Calculated properties

We ran DFT (r2SCAN) on InPdScZr in P4mm and found that its plasma frequency is 3.97 eV, its rms Fermi velocity is 4.18 ×10⁵ m/s, its resistivity times mean free path is 13.7 ×10⁻¹⁶ Ω m², its lowest plasma frequency is 3.88 eV, its highest plasma frequency is 4.15 eV and its resistivity times mean free path along best axis is 13.6 ×10⁻¹⁶ Ω m².

When Ca3In3Ni2 in C2/m is calculated with DFT (r2SCAN), the plasma frequency is 4.26 eV, the rms Fermi velocity is 6.13 ×10⁵ m/s, the resistivity times mean free path is 17.3 ×10⁻¹⁶ Ω m², the lowest plasma frequency is 3.35 eV, the highest plasma frequency is 4.83 eV and the resistivity times mean free path along best axis is 13.2 ×10⁻¹⁶ Ω m².